Calculated properties

La3YSc4O12 (#6) was studied in r2SCAN, where its max. EO coefficient r_ij equals 0.75 pm/V, its largest EO figure of merit n³r equals 7.29 pm/V and its maximum electro-optic figure of merit n³r/ε (ε along the field) equals 0.25 pm/V.
ZnBeSe2 (#26) was studied in r2SCAN, where its max. EO coefficient r_ij equals 1.22 pm/V, its largest EO figure of merit n³r equals 18.1 pm/V and its maximum electro-optic figure of merit n³r/ε (ε along the field) equals 2.06 pm/V.